When Cu$_2$ZnSiS$_3$Se (010) in Cm, No. 8 (d$_{slab}$ = 11.1 Å) is calculated with r2SCAN, the theoretical smallest direct gap is 1.882 eV.
When SrTiV$_2$O$_8$ in P$\bar{3}$m1, No. 164 (+3.6% equibiaxial strain in (11$\bar{2}$0)) is calculated with HSE06, the theoretical smallest direct gap is 3.692 eV, the energy relative to the unstrained cell is 13.88 meV/atom and the mean in-plane stress, positive in tension is 4.282 GPa.